{"formula": "CGeN₂", "sg": "P6₃/mmc", "xc": "r2SCAN meta-GGA", "volume of the unit cell (8 atoms) [Å³]": 107.7, "volume per atom [Å³]": 13.46}